Simulation summary

compound & space group & functional & unit cell volume (16 atoms) [Å³] \\
\hline
monoclinic In$_2$GaAlSb$_4$ & Cm & r2SCAN meta-GGA & 513.1 \\